Simulation summary

We ran rVV10 on monoclinic SnIrSSe3 [Pm, no. 6] and found that its volume of the unit cell is 135.9 Å³ and its number of formula units Z is 1.
When cubic LiCoGe2 [Fm-3m, no. 225] is calculated with r2SCAN, the unit cell volume is 202.4 Å³, the number of formula units Z is 4 and the volume per atom is 12.65 Å³.
We ran r2SCAN on cubic CsAlSi16 [Fd-3m, no. 227] and found that its unit-cell volume is 3240 Å³ and its number of formula units Z is 8.
We ran PET-OMAD-S (machine-learned potential) on cubic BeO [Pm-3n, no. 223] and found that its unit cell volume (12 atoms) is 100.7 Å³.
We ran PET-OMAD-S (machine-learned potential) on Ti4ZrV3C4 [R3m] and found that its volume of the conventional unit cell (hexagonal axes) is 452.1 Å³ and its number of atoms in the cell is 36.
We ran optB88-vdW+U on hexagonal CrN2 [P63/mmc, no. 194] and found that its cell volume is 48.09 Å³ and its number of atoms in the cell is 6.
When ZrTiN [Pmn21] is calculated with PBEsol, the conventional cell volume (Z = 2) is 83.29 Å³.
We ran SG4 on NbP2 [C2/m] and found that its unit cell volume (Z = 4) is 185.5 Å³ and its volume per atom is 15.46 Å³.
We ran r2SCAN on monoclinic Co3PdSb8 [P2/m, no. 10] and found that its unit-cell volume (12 atoms) is 252.5 Å³ and its volume per atom is 21.04 Å³.
When Cu6WSiSe8 [F-43m] is calculated with r2SCAN, the cell volume (64 atoms) is 1364 Å³.
We ran r2SCAN on monoclinic RbAg2F4 [C2/c, no. 15] and found that its unit cell volume is 482.2 Å³, its number of formula units Z is 4 and its volume per atom is 17.22 Å³.
When trigonal CdS [P3221, no. 154] is calculated with PET-OMAD-S+D3(BJ) (machine-learned potential) (remark: doubtful), the unit cell volume is 114.1 Å³ and the number of atoms in the cell is 6.
When tetragonal Pd2Au2Al [I4/mmm, no. 139] is calculated with r2SCAN, the unit cell volume (Z = 2) is 156.1 Å³.
When rhombohedral NbMo [R-3m, no. 166] is calculated with PBE, the unit cell volume (hexagonal axes) is 104.0 Å³ and the number of atoms in the cell is 6.
We ran r2SCAN on orthorhombic TiMo3 [Immm, no. 71] and found that its volume of the conventional unit cell (Z = 2) is 125.0 Å³ and its volume per atom is 15.62 Å³.
When monoclinic CdCu3O4 [Pm, no. 6] is calculated with MACE-MPA-0 (machine-learned potential), the cell volume V is 101.0 Å³ and the number of formula units Z is 1.
We ran HSE06 on LaAuAl [C2/m] and found that its unit-cell volume (12 atoms) is 304.5 Å³.
We ran PBEsol on dhcp Al [P63/mmc, no. 194] and found that its volume of the unit cell is 64.95 Å³ and its number of atoms in the cell is 4.
We ran PBEsol on orthorhombic BaV2O6·H2O [P212121, no. 19] and found that its unit cell volume is 646.6 Å³, its number of formula units Z is 4 and its volume per atom is 13.47 Å³.
We ran r2SCAN on monoclinic In2SSe2 [Cc, no. 9] and found that its unit cell volume is 584.0 Å³, its number of formula units Z is 4 and its volume per atom is 29.20 Å³.
When rhombohedral Rb2InAsBr6 [R-3, no. 148] is calculated with LDA, the cell volume V (hexagonal axes, Z = 3) is 983.7 Å³ and the volume per atom is 32.79 Å³.
We ran RPBE on w-InN and found that its volume of the conventional unit cell is 65.54 Å³ and its number of formula units Z is 2.
When tetragonal AgGaSiSe4 [I-4, no. 82] is calculated with PET-OMAD-S (machine-learned potential), the unit cell volume (14 atoms) is 344.4 Å³.
We ran AM05 on orthorhombic PdFe2 [Fmmm, no. 69] and found that its unit cell volume (Z = 4) is 150.9 Å³ and its volume per atom is 12.58 Å³.